Simulation summary

compound; symmetry; case; method; remark; result
Na2LaNdSe4; P2/m; -; r2SCAN+rVV10; -; "mean Bader charge (Na) 0.86 e; mean Bader charge (La) 1.84 e; mean Bader charge (Nd) 1.88 e; mean Bader charge (Se) -1.36 e"
Zn2AlPN4; Aem2; -; r²SCAN; -; magnetic moment 0.00 μB per atom
Ag2Cu2TiTe4; I-42m; -; GGA-PBEsol; -; volume 25.5 Å³ per atom
YNi4Ga6; P-6m2; -; r²SCAN; -; resistivity times mean free path along worst axis 17.4 ×10⁻¹⁶ Ω m²
TlCrP2O7; P21/c; -; r2SCAN+U; -; elastic constant (C46) 0.4 GPa
CuC2NH2Br; P-1; -; r2SCAN+rVV10; -; "bulk over shear modulus 2.89; longitudinal sound speed 2.96 km/s; transverse sound speed 1.44 km/s; mean sound speed 1.62 km/s; Debye temperature 203 K; minimum lattice thermal conductivity 0.58 W/(m K)"
MoSSe; R3m; configurationally random alloy; r2SCAN+rVV10; -; volume 19.4 Å³ per atom
NbO; Pm-3m; -; LDA; -; lowest optical phonon at the zone centre (negative if imaginary) 168.2 cm⁻¹
Zr2As2TeSe; Imm2; -; r²SCAN; -; "interband ε2 (3 eV) 13; interband ε2 (5 eV) 13"
LaNiCuGa(11-20) slab; R3m; 10.5 Å thin film; HSE12s; doubtful: it includes the strain energy of another functional's geometry; surface energy 1.24 J/m²
MoNi9As2; P4/mmm; +1.2% (110) biaxial strain; PBEsol+DMFT; -; "largest lasting moment of a d shell in the paramagnet 0.298 μB; largest instantaneous moment of a d shell 1.802 μB; mass enhancement of the quasiparticles 1.494"
La2Pt4Al3Sn; P-4m2; -; r²SCAN; -; states at the Fermi level 0.52 per eV per atom
Sb4Se3S3; Pmc21; -; r2SCAN+rVV10; -; "bulk over shear modulus 1.83; longitudinal sound speed 3.15 km/s; transverse sound speed 1.77 km/s; mean sound speed 1.97 km/s; Debye temperature 198 K; minimum lattice thermal conductivity 0.43 W/(m K)"
Cu2O; Pn-3m; native Cu interstitial (Cu_i); r2SCAN with HSE06 band edges; -; "transition level above valence band (+1/0) 1.88 eV; transition level below conduction band (+1/0) 0.15 eV"
Fe5Co6Al; Immm; -; r²SCAN; -; "plasma frequency 5.93 eV; rms Fermi velocity 9.04 ×10⁵ m/s; resistivity times mean free path 13.7 ×10⁻¹⁶ Ω m²; lowest plasma frequency 5.79 eV; highest plasma frequency 6.08 eV; resistivity times mean free path along best axis 13.0 ×10⁻¹⁶ Ω m²"
Rb2Ti2C9S4; P-3m1; -; r²SCAN; the magnetic order is undecided; "largest atomic moment 0.63 μB; magnetisation 0.06 T; size of the spin polarisation at Fermi level 74 %; lead of parallel spins over the best other order 0.0 meV per magnetic atom"
ThAu; Cmcm; -; r²SCAN; -; "nearest neighbours (Au–Au) 2.96 Å; nearest neighbours (Th–Au) 3.11 Å"
Sc5Si2Sb; I4/mcm; -; r²SCAN; -; "electrons per atom (filled shells, Sb 5p) 4.0; band centre from the Fermi level (filled shells, Sb 5p) -3.41 eV"
Pb on CdZnTe2(001); -; -; r²SCAN; -; interface energy 0.28 J/m²
Cr0.083Bi1.917Te3; R-3m; configurationally random alloy; r2SCAN+rVV10; -; "mixing energy 3.5 meV/atom; interaction parameter 0.222 eV per shared site; net spin moment 0.05 μB/atom; density 7.54 g/cm³; volume above Vegard's law 0.3 %"
ScTlSe2O8; P-3m1; on the lattice of ScTlS2O8; DD-RSH-CAM; -; calculated band gap 7.54 eV
CaSi(BO3)2; R-3; B on the Si site (BSi), in the growth limit that most favours this defect; r2SCAN with HSE06 band edges; further charges may be stable; "formation energy with Fermi level at valence band top (charge +3) -0.39 eV; formation energy with Fermi level at valence band top (charge +2) 0.12 eV; formation energy with Fermi level at valence band top (charge +1) 1.68 eV; formation energy with Fermi level at valence band top (charge 0) 3.92 eV; formation energy with Fermi level at valence band top (charge -1) 5.98 eV"
Na2CaMnCl6; R3; -; HSE06; -; sizes of the largest moments within atomic spheres (Mn) 4.51 μB
LuAlO3; R-3c; -; r²SCAN; -; "quadrupole coupling size (Al) 1.46 MHz; highest NQR line (Al) 0.439 MHz; field gradient Vzz (O) 2.41 ×10²¹ V/m²; field gradient's asymmetry (O) 0.74; quadrupole coupling size (O) 1.49 MHz; highest NQR line (O) 0.413 MHz"